Simulation summary

GaPd2Y (space group R-3m); r2SCAN; distance to the convex hull: 57 meV per atom; cohesive energy of the solid: 4.65 eV/atom; density of states at the Fermi level: 0.49 per eV per atom; bare linear specific-heat coefficient γ_b: 4.60 mJ/(mol K²); D_calc: 8.25 g/cm³
Ta3CAs (space group Cmcm); r2SCAN; distance to the convex hull: 111 meV per atom; cohesive energy of the solid: 7.43 eV/atom; density of states at the Fermi level: 0.39 per eV per atom; bare linear specific-heat coefficient γ_b: 4.55 mJ/(mol K²); D_calc: 14.26 g/cm³; formation enthalpy with spin-orbit coupling: -0.564 eV/atom
La2YGaC (space group P4/mmm); r2SCAN; distance to the convex hull: 85 meV per atom; cohesive energy of the solid: 4.89 eV/atom; density of states at the Fermi level: 0.42 per eV per atom; bare linear specific-heat coefficient γ_b: 5.00 mJ/(mol K²); D_calc: 5.64 g/cm³
Sn3Pt4Ca2 (space group Cmce); r2SCAN; distance to the convex hull: 43 meV per atom; cohesive energy of the solid: 4.90 eV/atom; density of states at the Fermi level: 0.44 per eV per atom; bare linear specific-heat coefficient γ_b: 9.27 mJ/(mol K²); D_calc: 10.91 g/cm³; formation enthalpy with spin-orbit coupling: -0.796 eV/atom
NiTa14 (space group P42/mnm); r2SCAN; distance to the convex hull: 40 meV per atom; cohesive energy of the solid: 7.75 eV/atom; density of states at the Fermi level: 0.83 per eV per atom; bare linear specific-heat coefficient γ_b: 29.4 mJ/(mol K²); D_calc: 16.07 g/cm³; formation enthalpy with spin-orbit coupling: -0.022 eV/atom
VGaS2 (space group P-6m2); r2SCAN; distance to the convex hull: 264 meV per atom; cohesive energy of the solid: 4.14 eV/atom; density of states at the Fermi level: 0.42 per eV per atom; bare linear specific-heat coefficient γ_b: 3.92 mJ/(mol K²); D_calc: 4.43 g/cm³
Sr2Rh4SnBi3 (space group P-4m2); r2SCAN; distance to the convex hull: 43 meV per atom; cohesive energy of the solid: 4.06 eV/atom; density of states at the Fermi level: 0.55 per eV per atom; bare linear specific-heat coefficient γ_b: 12.9 mJ/(mol K²); D_calc: 9.40 g/cm³; formation enthalpy with spin-orbit coupling: -0.476 eV/atom
GaZn5Sr6 (space group Cmmm); r2SCAN; distance to the convex hull: 46 meV per atom; cohesive energy of the solid: 1.95 eV/atom; density of states at the Fermi level: 0.66 per eV per atom; bare linear specific-heat coefficient γ_b: 18.6 mJ/(mol K²); D_calc: 4.35 g/cm³
Cs3In2Cl6 (space group I4/mmm); r²SCAN+rVV10; distance to the convex hull: 64 meV per atom; cohesive energy of the solid: 3.23 eV/atom; density of states at the Fermi level: 0.10 per eV per atom; bare linear specific-heat coefficient γ_b: 2.6 mJ/(mol K²); D_calc: 3.81 g/cm³
AlIr3Ca2Si4 (space group P-4m2); r2SCAN; distance to the convex hull: 79 meV per atom; cohesive energy of the solid: 5.58 eV/atom; density of states at the Fermi level: 0.49 per eV per atom; bare linear specific-heat coefficient γ_b: 11.6 mJ/(mol K²); D_calc: 7.79 g/cm³; formation enthalpy with spin-orbit coupling: -0.796 eV/atom
InAg2Tm (space group Fm-3m); r2SCAN; distance to the convex hull: 0.0 meV per atom; density of states at the Fermi level: 0.33 per eV per atom; bare linear specific-heat coefficient γ_b: 3.08 mJ/(mol K²); D_calc: 10.2 g/cm³
GdOs2GeSi (space group I4mm); r2SCAN; distance to the convex hull: 6 meV per atom; cohesive energy of the solid: 6.36 eV/atom; density of states at the Fermi level: 0.55 per eV per atom; bare linear specific-heat coefficient γ_b: 6.50 mJ/(mol K²); D_calc: 12.22 g/cm³; formation enthalpy with spin-orbit coupling: -0.587 eV/atom